Simulation summary

Formula; Space group; Method; Net magnetic moment [μB per formula unit]
TiF2; Pnma; r2SCAN meta-GGA; 0.00
CsCuF2; Pa-3; r2SCAN+U; 0.00